Task: estimate the DFT (PBEsol) result for Cs2ZnSeSO6 (R3m).
Answer: unit cell volume (hexagonal axes, Z = 3) 556.0 Å³

Q: What does PET-OMAD-S (machine-learned potential) give for NaSnP (P63mc)?
A: The unit cell volume (Z = 2) is 150.0 Å³.